Compound, Symmetry, Method, Remark, Result
Sr2La2MgO4(O2)2, C2/c, DFT-r2SCAN, -, cell volume (Z = 4) 736.8 Å³
BaRuNiGe2, I-4m2, DFT-r2SCAN, -, unit cell volume (10 atoms) 208.2 Å³
Ti2Mn3Fe, P63/mmc, DFT-r2SCAN, -, volume of the unit cell (12 atoms) 158.2 Å³
Al₂MoSe₄, P1, r2SCAN+rVV10, -, unit-cell volume (Z = 6) 972.7 Å³
Ba₄Sr₃, I4/mmm, DFT-r2SCAN, -, unit cell volume (14 atoms) 879.3 Å³; volume per atom 62.81 Å³
CuGa2AsSe2, I-4m2, MS2, -, unit cell volume (12 atoms) 266.6 Å³
beta1-NiZn, -, DFT-r2SCAN, -, cell volume V 23.20 Å³; number of atoms in the cell 2; volume per atom 11.60 Å³
CsAs₄F₁₃, I-4, SevenNet-0 (machine-learned potential), -, cell volume 654.4 Å³; number of atoms in the cell 36
CuPtAl2, Cmmm, N12, -, unit cell volume 109.0 Å³; number of atoms in the cell 8
Ti3Ru3Ir2PtSn3, Imm2, MACE-MPA-0 (machine-learned potential), -, conventional cell volume 378.3 Å³; number of formula units Z 2; volume per atom 15.76 Å³
Ti₂TaMoSi₄, Pmm2, DFT-r2SCAN, -, unit cell volume (Z = 1) 119.6 Å³
Ag3In4Sn, Pm, DFT-PBE, -, volume of the conventional unit cell (8 atoms) 191.6 Å³
BeAl₂Te₄, I-4, r2SCAN+rVV10, -, unit cell volume 401.5 Å³; number of atoms in the cell 14
OsS₂Cl₁₂, C2/m, rVV10, -, volume of the conventional unit cell 774.7 Å³; number of atoms in the cell 30
C₃H₃BrN₂O₃, P2₁/m, r2SCAN+rVV10, -, cell volume (Z = 2) 274.1 Å³
monoclinic wolframite-type CuWO₄, P2/c, DFT-HSE06, not the ground state, cell volume V 131.8 Å³; number of atoms in the cell 12